| Compound | Space group | Case | Theory | Result |
|---|---|---|---|---|
| Zr<sub>2</sub>WAl<sub>2</sub> | P4/mbm | on the lattice of Zr2WSi2 | r²SCAN | nearest-neighbor distance averaged over all atoms 2.561 Å; average Al-site bond length (9 nearest neighbors) 2.692 Å |
| Li2BaTiO4 | I-42m | - | HSE06+BSE | binding energy of the lowest Q = 0 exciton 1.613 eV; E<sub>X</sub> (lowest bright state) 4.934 eV; real part of the complex refractive index at 589 nm with excitonic effects 1.981 |